Within DFT (PBE), RhBaLi (P63/mmc) is found to have a unit cell volume (Z = 2) of 146.6 Å³.

Within HSE06 hybrid DFT, Ir4ZrHf3Sb4 (P-42m) is found to have a unit cell volume of 254.8 Å³ and a number of formula units Z of 1.

RbReCl6 (R-3) was studied in DFT (PBEsol), where its unit cell volume (hexagonal axes) equals 629.4 Å³, its number of atoms in the cell equals 24 and its volume per atom equals 26.22 Å³.

Al2BiLuO6 (P4/mmm) was studied in OFR2, where its conventional cell volume equals 101.7 Å³, its number of atoms in the cell equals 10 and its volume per atom equals 10.17 Å³.

Al6AuY2Ge4 (R-3m) was studied in r2SCAN meta-GGA, where its volume of the conventional unit cell (hexagonal axes) equals 784.7 Å³ and its number of atoms in the cell equals 39.

Within vdW-DF-C09, AuLi2KO2 (Ama2) is found to have a unit cell volume of 354.1 Å³ and a number of atoms in the cell of 24.

Within r2SCAN meta-GGA, Al3Pd2La (P6/mmm) is found to have a unit cell volume of 111.8 Å³, a number of formula units Z of 1 and a volume per atom of 18.64 Å³.

Within BEEF-vdW, NaRbH3 (Pm-3m) is found to have a unit-cell volume (Z = 1) of 96.45 Å³ and a volume per atom of 19.29 Å³.

Within PET-OMat-S (machine-learned potential), CrV7 (I4/mmm) is found to have a unit cell volume (Z = 2) of 210.7 Å³ and a volume per atom of 13.17 Å³.

CoY2S (Cmcm) was studied in r2SCAN meta-GGA, where its unit cell volume (Z = 4) equals 342.2 Å³.

gallium(III) telluride (Cm) was studied in r2SCAN+rVV10, where its unit cell volume (Z = 4) equals 624.8 Å³ and its volume per atom equals 31.24 Å³.

Within DFT (PBEsol), Fe3Ge (Pm-3n) is found to have a cell volume of 94.68 Å³ and a number of atoms in the cell of 8.

CuInPbTe3Se (P1) was studied in PET-OMAD-S (machine-learned potential), where its cell volume equals 213.5 Å³ and its number of formula units Z equals 1.

Within SevenNet-l3i5 (machine-learned potential), Tl2KGaF6 (Fm-3m) is found to have a unit-cell volume (40 atoms) of 720.4 Å³.

CrZn2Ge2 (Imm2) was studied in RPBE (remark: doubtful), where its unit cell volume equals 194.4 Å³ and its number of formula units Z equals 2.

γ-tin nitride was studied in HSEsol, where its cell volume (Z = 8) equals 715.7 Å³.

Within r2SCAN meta-GGA, WBa4N4 (C2/c) is found to have a unit cell volume of 812.2 Å³ and a number of atoms in the cell of 36.

SiSn (P3m1) was studied in r2SCAN meta-GGA, where its volume of the conventional unit cell equals 543.6 Å³, its number of formula units Z equals 10 and its volume per atom equals 27.18 Å³.

Within r2SCAN meta-GGA, AlCoO3 (R3c) is found to have a volume of the conventional unit cell (hexagonal axes) of 254.7 Å³ and a number of formula units Z of 6.

GaAlNBi (Pmn21) was studied in r2SCAN+rVV10, where its unit cell volume (Z = 2) equals 158.8 Å³ and its volume per atom equals 19.85 Å³.

PtGeO4 (P2/m) was studied in r2SCAN meta-GGA, where its conventional cell volume (6 atoms) equals 60.66 Å³.

Within r2SCAN meta-GGA, Sn4Pd (Ccce) is found to have a conventional cell volume of 481.1 Å³, a number of formula units Z of 4 and a volume per atom of 24.06 Å³.

Ir2NiW (Cmcm) was studied in DFT (PBEsol), where its unit cell volume equals 216.0 Å³ and its number of atoms in the cell equals 16.

InNiCoSb (Pmma) was studied in r2SCAN meta-GGA, where its volume of the unit cell (8 atoms) equals 137.6 Å³.